Calculated properties

Formula	Space group	Case	Method	Remark	Result	measured
tetragonal La2O2Te(103) on cubic NaBr(110)	-	-	r2SCAN+rVV10	-	W_sep 0.549 J/m2; d_min (film–substrate) 2.34 Å; interface dipole barrier 0.345 eV	-
Sc4Ni3Al16	P4/mmm	-	r2SCAN	-	Vzz(Sc) 1.41 ×10²¹ V/m²; quadrupole asymmetry parameter for scandium 0.76; Sc quadrupolar coupling constant CQ (absolute value) 7.48 MHz; highest zero-field quadrupole resonance frequency of the Sc nuclei 1.50 MHz	-
Al1 Rh3 Sc2	Cmmm	-	r2SCAN	metallic, and in good metals electrons carry most of the heat	B/G ratio 2.21; longitudinal sound velocity 5.91 km s⁻¹; transverse sound velocity 3.14 km s⁻¹; average elastic wave velocity vm 3.51 km s⁻¹; Debye characteristic temperature 420 K; theoretical minimum κL 1.1 W/mK	-
Er4 Ge6 Ir7	Im-3m	Ir-193 Moessbauer spectrometry	r2SCAN	-	mean isomer shift δ with respect to metallic iridium -0.20 mm/s	-
sulvanite Cu3NbS4	P-43m	interstitial S	HSE06	-	(+/0) charge transition level above the VBM 0.37 eV; (+/0) charge transition level below the CBM 2.26 eV; (0/-) charge transition level above the VBM 2.53 eV; (0/-) charge transition level below the CBM 0.09 eV	-
Ag2 Ga2 S1 Te3	C2	(11-1) slab, S-terminated, with Ga beneath, from the bulk band edges	HSE06	-	VBM depth below vacuum 5.67 eV	-
Sc3S2	R-3m	(11-20) surface, 3.6 Å film	HISS	-	mean density of states in a window of roughly ±0.2 eV centred on EF 0.868 states/eV per atom	-
Pd1 Sn3 Sr2	Cm	-	MACE-MPA-0 (machine-learned potential)	-	minimum optical phonon frequency ω_min at the Γ point (imaginary modes negative) 54.06 cm^-1	-
L-Mg2NF	-	vanadium-for-magnesium substitution, under the most favorable growth conditions for the defect	r2SCAN with HSE06 band edges	-	formation energy at the VBM for charge state +3 -2.35 eV; formation energy at the VBM for charge state +2 -1.82 eV; formation energy at the VBM for charge state 0 2.83 eV; formation energy at the VBM for charge state -1 6.41 eV	-
Ag1 Br4 I1 Pb2	C2/m	-	r2SCAN shifted to the HSE06 gap with spin–orbit coupling	-	long-wavelength refractive index 2.53; high-frequency relative permittivity 6.39; optical constant n at 589 nm 2.81; static electronic birefringence 0.238; birefringence Δn at 589 nm 0.342; direct absorption onset at α = 1 μm⁻¹ 2.59 eV	-
Cs3 Ge2 S4	C2/c	-	r2SCAN+rVV10	-	worst-axis ρ0λ 454 ×10⁻¹⁶ Ω m²	-
Cu2 Ge1 Hg1 S1 Te3	Cm	holes	r2SCAN with spin–orbit coupling	The undoped crystal's own electrons and holes change the coefficient by 10 μV/K or more up to 10²⁰ per cm³ at 300 K, up to 10²⁰ at 600 K and up to 10²⁰ at 900 K, and the second set's often at heavier doping and lower temperature too. Those values, of which some even have their sign reversed, hang on the overlap, and on giving electrons and holes the same relaxation time. r2SCAN can close a real gap. HSE06 gives these bands a gap of 0.27 eV	thermopower S with 1e+18 carriers/cm³ at 600 K -6 μV K⁻¹; thermopower S with 1e+19 carriers/cm³ at 600 K 6 μV K⁻¹; thermopower S with 1e+20 carriers/cm³ at 600 K 84 μV K⁻¹; thermopower S with 1e+21 carriers/cm³ at 600 K 84 μV K⁻¹	-
Ir1 O12 Sc6	R-3	-	r2SCAN	-	Vzz(Sc) -5.61 ×10²¹ V/m²; quadrupole asymmetry parameter for scandium 0.48; Sc quadrupolar coupling constant CQ (absolute value) 29.9 MHz; highest zero-field quadrupole resonance frequency of the Sc nuclei 6.25 MHz	-
Cr1 Fe2 Mn1 N1	P4/mmm	-	r2SCAN	-	average partial charge on chromium by Bader partitioning 0.73 e; average partial charge on manganese by Bader partitioning 0.22 e; average partial charge on iron by Bader partitioning 0.32 e; average partial charge on nitrogen by Bader partitioning -1.59 e	-
Au2 In1 Mg2 Sr1	P-3m1	-	r2SCAN	-	CIELAB lightness 85; a* coordinate in CIELAB color space -3; CIE 1976 b* coordinate -3; CIELAB chroma C* 4	-
Br2 I4 Tl2 Zr1	C2/m	-	r2SCAN+rVV10	-	Vzz(I) 13.7 ×10²¹ V/m²; quadrupole asymmetry parameter for iodine 0.81; I quadrupolar coupling constant CQ (absolute value) 228 MHz; highest zero-field quadrupole resonance frequency of the I nuclei 62.3 MHz; Vzz(Br) 8.73 ×10²¹ V/m²; quadrupole asymmetry parameter for bromine 0.12	-
Ag3SbSe2S2	C2	Se vacancy, in the growth that favours it most	r2SCAN+rVV10 with HSE06 band edges	further charges may be stable	formation energy at the VBM for charge state 0 0.82 eV	-
Au4 Ba1 Pt1	Cmmm	under 4 GPa pressure	SCAN+rVV10	-	mean density of states in a window of roughly ±0.2 eV centred on EF 0.263 states/eV per atom	-
O6 Ra1 Ta2	Cmcm	-	r2SCAN	-	ρ_calc 8.98 g/cm3; E_compound − E_competing phases -81 meV atom⁻¹; energy of cohesion 7.08 eV atom⁻¹	-
SnSi3	Cmcm	-2.25% biaxial strain in the (100) plane, other dimensions held	AM05	-	mean density of states in a window of roughly ±0.2 eV centred on EF 0.215 states/eV per atom; mean biaxial stress (tension positive) -3.682 GPa	-
Li2YRhO4	P2/m	on the lattice of Li2ScRhO4	M06-HF	-	calculated energy band gap 11.52 eV	-
YGa6Al5	Cmmm	-	r2SCAN	-	C_abs/V of a small sphere in water (400–700 nm) 4.8 μm²/μm³; C_abs/V of a small sphere in water (700–1350 nm) 1.4 μm²/μm³	-
macedonite (lead titanate)	-	-	PBEsol	without LO-TO splitting	highest optical phonon frequency at Γ 677 cm^-1	highest zone-centre phonon = 794 cm⁻¹ (tetragonal, single crystal, A1(LO3) mode, Raman)
HfB12 (hafnium dodecaboride)	Fm-3m	dilute Cu dopant	r2SCAN	it replaces Hf	dissolution energy at saturation 1.54 eV; ΔV 0.9 Å³ per solute atom	-